Calculations on melilite-type Y$_2$Be$_2$GeO$_7$ with r2SCAN yield a hole mass (in the ab plane) of 4.5 m_e and a hole mass (along c) of 9.4 m_e.
Calculations on RbZn2(SeO3)2(OH) (P-1) with r2SCAN yield a hole mass (at 14° from [1−10]) of 3.6 m_e, a hole mass (at 27° from [110]) of 9.0 m_e and a hole mass (at 14° from the normal to the ab plane) of 17 m_e.